DFT results

crystal & symmetry & case & method & remark & result & measured \\
\hline
NdGa2Al2 & I4/mmm & - & r2SCAN meta-GGA & - & E_form -0.51 eV/atom & - \\
rock-salt MgSe & Fm-3m & - & r2SCAN meta-GGA & - & theoretical density 4.18 g/cm3; ΔE vs. competing phases 11 meV atom⁻¹; crystal binding energy relative to isolated atoms 3.58 eV/atom & density 4.2 g/cm³ (rock salt); MgSe (phase not stated): cohesive energy 662 kJ/mol (heats of formation) \\
NiRhSn2 & P-3m1 & - & r2SCAN meta-GGA & - & first-neighbor distance r(Ni–Sn) 2.61 Å; first-neighbor distance r(Rh–Sn) 2.67 Å & - \\
Ru4PdSi5 & P4/mmm, No. 123 & - & DFT (PBEsol) & - & E_form -0.63 eV/atom & - \\
LaCr4Se8 & R-3m & spins alternating (10-10) planes & DFT (PBEsol) & - & electronic density of states near the Fermi level (within about 0.4 eV) 0.420 states/eV per atom; maximum atom-resolved spin moment 2.672 μB; total energy with respect to the ferromagnetically initialized calculation 8.25 meV per Cr atom & - \\
Ge3Si13 & P1, No. 1 & aluminum substitutional on germanium (Al_{Ge}), at (0.5, 0.82, 0.06) on Wyckoff site 1a, growth optimized to form this defect & r2SCAN with HSE06 band edges & - & midgap formation energy 0.57 eV & - \\
alpha-quartz-type BAsO4 & - & CB electrons & HSE06 + SOC & - & S (300 K, doping 1e+18 cm⁻³) -429 uV/K; S (300 K, doping 1e+19 cm⁻³) -236 uV/K; S (300 K, doping 1e+20 cm⁻³) -82 uV/K & - \\
Ba3ZnNb2O9 & P-3m1, No. 164 & antisite zinc on the barium sublattice (Zn_{Ba}), 2d site at (1/3, 2/3, 0.34), at the chemical potential limit minimizing the defect formation energy & r2SCAN with HSE06 band edges & further charges may be stable & formation energy (charge +3, Fermi level at VBM) -0.28 eV; formation energy (charge +2, Fermi level at VBM) 0.45 eV; formation energy (charge 0, Fermi level at VBM) 2.04 eV & - \\
PrRh2B2C & I4/mmm, No. 139 & - & r2SCAN meta-GGA & - & density of states at the Fermi level 0.31 per eV per atom & - \\
Gd2YN3 & P-3m1, No. 164 & - & r2SCAN meta-GGA & - & elastic shear modulus 119 GPa; elastic modulus 286 GPa; Poisson coefficient 0.21; theoretical density 8.14 g/cm3; hydrostatic bulk modulus 163 GPa; Ranganathan–Ostoja-Starzewski anisotropy index 0.00 & - \\
Sr2(NO3)(OH)3 & P-62m, No. 189 & CB electrons & r2SCAN + SOC & - & S (600 K, doping 1e+18 cm⁻³) -710 uV/K; S (600 K, doping 1e+19 cm⁻³) -512 uV/K; S (600 K, doping 1e+20 cm⁻³) -316 uV/K; S (600 K, doping 1e+21 cm⁻³) -135 uV/K & - \\
Lu3Au3Sb4 & I-43d, No. 220 & - & r2SCAN+rVV10 & - & volume per atom 23.1 Å3/atom & - \\